DFT results

1. C20H16Br2 (P-1): PET-OMat-S+D3(BJ) (machine-learned potential) unit-cell volume (Z = 1) 390.1 Å³
2. RaCd2Sb2 (P-3m1): DFT-PBEsol conventional cell volume 163.4 Å³, number of formula units Z 1
3. ScSi2NbO8 (I-4m2): DFT-PBE cell volume V (24 atoms) 256.0 Å³, volume per atom 10.67 Å³
4. Ta3SbO10 (Pm): DFT-PBE cell volume V 197.9 Å³, number of atoms in the cell 14
5. In5N2P2Sb (R3m): HSEsol cell volume V (hexagonal axes) 665.2 Å³, number of atoms in the cell 30
6. Sr3Fe2O5Br2 (I4/mmm): DFT-PBEsol unit cell volume (Z = 2) 389.9 Å³
7. Nd-Mn-Ga compound Nd3Mn4Ga4 (I-43m): DFT-PBE volume of the unit cell (22 atoms) 447.0 Å³
8. Zr-Mn-In compound ZrMnIn3 (P2/m): PET-OMat-S (machine-learned potential) (remark: not the ground state) cell volume V (10 atoms) 212.3 Å³, volume per atom 21.23 Å³
9. V-Ag compound VAg4 (C2/m): DFT-r2SCAN unit cell volume 170.2 Å³, number of atoms in the cell 10, volume per atom 17.02 Å³
10. CaFe2Al3 (Cmcm): DFT-r2SCAN volume of the unit cell 421.2 Å³, number of atoms in the cell 24
11. LuOBr (P4/nmm): SevenNet-l3i5+D3(BJ) (machine-learned potential) unit-cell volume 116.9 Å³, number of formula units Z 2, volume per atom 19.49 Å³
12. Ag2CdSiSe4 (I-42m): DFT-r2SCAN unit cell volume 411.0 Å³, number of atoms in the cell 16
13. CuAl2-type Ta2Ni: SevenNet-0 (machine-learned potential) conventional cell volume 189.6 Å³, number of atoms in the cell 12
14. Zn-Ga-Al compound Zn2GaAl (P4/mmm): DFT-r2SCAN unit cell volume (4 atoms) 61.88 Å³, volume per atom 15.47 Å³
15. Ni-Ga compound Ni5Ga6 (P-3m1): DFT-r2SCAN unit-cell volume (11 atoms) 139.7 Å³, volume per atom 12.70 Å³
16. Suzuki-type Li6CoCl8: MACE-MPA-0 (machine-learned potential) unit cell volume 1109 Å³, number of formula units Z 4
17. TiPb (Cmcm): PET-MAD-S 1.6 (machine-learned potential) cell volume 177.3 Å³, number of formula units Z 4, volume per atom 22.16 Å³
18. zinc aluminum selenide ZnAl2Se4 (R-3m): MACE-MPA-0+D3(BJ) (machine-learned potential) unit cell volume (hexagonal axes, 21 atoms) 487.6 Å³, volume per atom 23.22 Å³
19. titanium oxide TiO2 (P3_221): MS2 cell volume V 165.2 Å³, number of atoms in the cell 9
20. cubic perovskite SrCrO3 (Pm-3m): PET-OMat-S (machine-learned potential) unit cell volume 58.03 Å³, number of formula units Z 1
21. VB3 (C2/m): DFT-r2SCAN unit cell volume (16 atoms) 123.3 Å³
22. ZnInGaO4 (Imma): DFT-PBE unit cell volume (Z = 4) 337.3 Å³
23. iridium palladium silicide Ir2PdSi2 (P4/mbm): DFT-PBEsol unit cell volume (Z = 2) 135.6 Å³
24. hieratite (K2SiF6): DFT-r2SCAN volume of the conventional unit cell 519.1 Å³, number of formula units Z 4, volume per atom 14.42 Å³
25. TiVI6 (P-31m): DFT-r2SCAN unit-cell volume 308.3 Å³, number of formula units Z 1, volume per atom 38.54 Å³
26. Bi (C2/m): DFT-r2SCAN unit cell volume (4 atoms) 135.8 Å³
27. La2YRhPd2Sn3 (Amm2): DFT-PBEsol volume of the conventional unit cell (Z = 2) 400.4 Å³
28. Ba-In-Bi compound Ba6In2Bi (Immm): DFT-r2SCAN cell volume 1707 Å³, number of formula units Z 4
29. Heusler MnCo2Si (Fm-3m): DFT-PBEsol unit cell volume 173.4 Å³, number of atoms in the cell 16, volume per atom 10.84 Å³
30. GaAlTeSSe (P1): HISS volume of the unit cell (Z = 2) 262.4 Å³
31. vanadium iron aluminum germanide VFe4AlGe2 (R-3m): DFT-r2SCAN cell volume V (hexagonal axes) 270.7 Å³, number of formula units Z 3
32. CaZn2As2 (P-3m1): PBE+D3(BJ) volume of the unit cell 101.6 Å³, number of atoms in the cell 5